Calculated properties

According to r²SCAN, Ti4FeRu5 (P4/mmm) has an elastic constant C11 of 425 GPa, an elastic constant C12 of 135 GPa, an elastic constant C13 of 129 GPa, an elastic constant C33 of 424 GPa, an elastic constant C44 of 95.1 GPa and an elastic constant C66 of 103 GPa.
According to a search for surface states (r2SCAN), cubic LaAlO3 (remark: may differ on a face or cut of like energy; the crystal distorts in a learned potential) has a calculated surface Eg with a semi-local functional of 3.83 eV.
According to r2SCAN+rVV10, 1L-CaFI/1L-In2Se3-oct has an E_bind of 10.4 meV Å⁻².
At the r2SCAN+U level, Bi3FeMo2O12 (C2/c) shows a logarithmic derivative of the magnetic moment with respect to volume of 0.02 and an inverse volume compressibility of 80.0 GPa.
According to r2SCAN + SOC, CrRh4CuGa2 (P4/mmm) has a MAE density of 0.41 MJ/m³ and an anisotropy energy E_ani of 0.27 meV per magnetic atom.
At the r²SCAN level, TaFe2B (Cmcm) shows a logarithmic derivative of the magnetic moment with respect to volume of 1.70 and an inverse volume compressibility of 239 GPa.
According to r²SCAN, AgInSn (P1) has a number of electrons in occupied 5s states per Sn atom of 1.6, a band center ε_5s − EF of occupied Sn states of -6.93 eV, a number of electrons in occupied 5p states per Sn atom of 2.5 and a band center ε_5p − EF of occupied Sn states of -3.10 eV.
According to r²SCAN, ordered YPt2Sn0.5Si1.5 (P-4m2) has an unscreened intraband plasma energy of 5.07 eV, a minimum Drude plasma frequency over polarization directions of 4.81 eV, an energy of the lowest-lying plasmon of 17.28 eV, a fraction of incident sunlight absorbed by an opaque specimen of 45 %, a visible light transmittance of a 10 nm film of 32 % and a spectral width of the indefinite-permittivity range of 0.00 eV.
According to r²SCAN, YNiPdSi2 (I-4m2) has an average Bader volume per Y atom of 14.7 Å³, an average Bader volume per Ni atom of 14.1 Å³, an average Bader volume per Pd atom of 19.1 Å³ and an average Bader volume per Si atom of 15.9 Å³.
According to r2SCAN+U, Sr3Mn2MoO9 (P-3m1) has a number of electrons in occupied 3d states per Mn atom of 4.9, a band center ε_3d − EF of occupied Mn states of -4.11 eV, a number of electrons in occupied 4d states per Mo atom of 3.3, a band center ε_4d − EF of occupied Mo states of -6.40 eV, a number of electrons in occupied 2p states per O atom of 5.1 and a band center ε_2p − EF of occupied O states of -4.05 eV.
According to HSE06 + SOC, positive charge carriers (holes) in Ba5P4 (Cmce) has a Seebeck coefficient (1e+18 cm⁻³ doping, 900 K) of 665 μV K⁻¹, a Seebeck coefficient (1e+19 cm⁻³ doping, 900 K) of 468 μV K⁻¹, a Seebeck coefficient (1e+20 cm⁻³ doping, 900 K) of 275 μV K⁻¹ and a Seebeck coefficient (1e+21 cm⁻³ doping, 900 K) of 104 μV K⁻¹.
At the r2SCAN+rVV10 with HSE06 band edges level, Ba on Rb's site in Rb2YScTe4 (P2/m) (site 1e at 0.5 0.5 0) shows a (+1/0) defect level above the top of the valence band of 1.70 eV and a (+1/0) defect level below the bottom of the conduction band of 0.06 eV.